Computed values

PET-OMAD-S (machine-learned potential) gives Nb3Se6W (R3) (remark: doubtful: it relaxed to a cell whose proportions differ from the given one's by over 8%) a unit cell volume (hexagonal axes, 30 atoms) of 589.0 Å³ and a volume per atom of 19.63 Å³.
r2SCANh predicts that A-type Ce2O3 has a unit cell volume of 78.75 Å³ and a number of formula units Z of 1.